Calculated properties

Q: What does r²SCAN+rVV10 give for Ag4 Ge2 Te5 (R-3m, rhombohedral)?
A: The cell volume per atom is 27 Å³/atom.